Calculated properties

monoclinic NbTa3Tl2O11 [C2/c] by G0W0 with the Wannier-Mott model (from r2SCAN) (remark: with the binding by the Wannier-Mott model) => calculated optical bandgap at the G0W0/BSE level 3.32 eV, lowest direct exciton energy (G0W0+BSE) 3.40 eV
rhombohedral Bi2GeSe4 [R3m] by G0W0 with the Bethe-Salpeter equation (from r2SCAN) => calculated optical bandgap at the G0W0/BSE level 0.39 eV, lowest direct exciton energy (G0W0+BSE) 0.41 eV, calculated exciton binding energy included in the optical gap 0.05 eV